Formula & Space group & Functional & Result \\
\hline
Hg$_{4}$Se$_{3}$Te & Amm2 & DFT-PBEsol & unit cell volume 483.6 Å³; number of atoms in the cell 16 \\
LaGa2Al6 & P4/mmm & DFT-r2SCAN & unit cell volume 166.0 Å³; number of formula units Z 1 \\